Formula & Space group & Case & Method & Remark & Result & observed \\
\hline
NiLaSb & F$\bar{4}$3m, no. 216 & - & WC & - & direction-averaged hole mass m$_{h}$ (harmonic mean) 0.247 m_e & - \\
K2SnSeTe & P21/m & - & PBEsol & - & mean atomic volume 38.2 Å^3/atom & - \\
Ir$_{2}$NbTi(102) surface & P4/mmm, no. 123 & - & the study of adsorption in HSE06+D4 (starting from r²SCAN's structures) & - & H adsorption energy (HSE06+D4) -1.05 eV & - \\
Ga$_{4}$Au$_{7}$Y$_{3}$ & C2/m, no. 12 & - & r2SCAN & - & ε$_{2}$^inter(3 eV) 11; ε$_{2}$^inter(5 eV) 7.6 & - \\
Ti$_{4}$P$_{5}$ & I4/m, no. 87 & - & AM05 & - & computed VBM–CBM gap 0.00 eV & - \\
MgSeO$_{3}$·2H$_{2}$O & P2$_{1}$/c, no. 14 & - & r2SCAN & - & rate of change of the band gap with pressure -24.8 meV/GPa; computed volume deformation potential of the band gap a$_{V}$ 1.17 eV; computed dE_g^dir/d ln V 1.05 eV; bulk modulus (K) 47.0 GPa & - \\
HgPbTl$_{2}$Cl$_{6}$ & R3, no. 146 & - & r²SCAN+rVV10 & - & mean atomic volume 30.1 Å^3/atom & - \\
Ga$_{2}$Ca$_{3}$P$_{4}$ & C2/c, no. 15 & - & r²SCAN+SOC & - & S (undoped, 900 K) 347 μV/K & - \\
ZnMg$_{2}$SeS$_{2}$ & Cmc2$_{1}$, no. 36 & - & r2SCAN & signs depend on the cell's orientation & ionic contribution to the Pockels coefficient r$_{42}$ -0.06 pm/V; ionic contribution to the Pockels coefficient r$_{23}$ -0.24 pm/V; ionic contribution to the Pockels coefficient r$_{51}$ -0.18 pm/V; ionic contribution to the Pockels coefficient r$_{33}$ 0.54 pm/V; ionic contribution to the Pockels coefficient r$_{13}$ -0.31 pm/V & - \\
CuRhSiS4 & Imma & - & r2SCAN & - & bulk modulus B$_{0}$ 115 GPa & - \\
AlMn$_{2}$B$_{2}$ MAB phase & Cmmm, no. 65 & +3% biaxial strain in the (001) plane, other dimensions held & PBEsol & - & net magnetization 0.20 μ_B/atom & - \\
MnCo$_{5}$Se$_{8}$ & F$\bar{4}$3m, no. 216 & - & r2SCAN & - & mean on-site force constant Φ$_{ii}$ of Co 193 N/m; mean on-site force constant Φ$_{ii}$ of Mn 132 N/m; mean on-site force constant Φ$_{ii}$ of Se 159 N/m & - \\
ferroelectric orthorhombic ZrO$_{2}$ & - & substitutional Pt on the Zr site & HSE06 & - & transition level ε(2-/1-) measured from the VBM 2.93 eV; transition level ε(2-/1-) measured down from the CBM 2.58 eV; transition level ε(4-/2-) measured from the VBM 4.03 eV; transition level ε(4-/2-) measured down from the CBM 1.48 eV & - \\
R-Nb$_{2}$O$_{5}$ & - & +2% uniaxial strain along [010], other dimensions held & HSE06 & - & computed VBM–CBM gap 3.64 eV & Nb2O5 (phase not stated): band gap 3.4 eV (n-type) \\
SnTaS$_{2}$Se$_{2}$ & P3m1, no. 156 & - & HSE06+D3(BJ) & - & computed VBM–CBM gap 0.00 eV & - \\
Ni$_{2}$Y$_{2}$B$_{2}$CN & P4mm, no. 99 & - & r2SCAN & - & volume-normalized absorption cross section of a small nanosphere in water (400–700 nm) 21 μm²/μm³; volume-normalized absorption cross section of a small nanosphere in water (700–1350 nm) 8.6 μm²/μm³ & - \\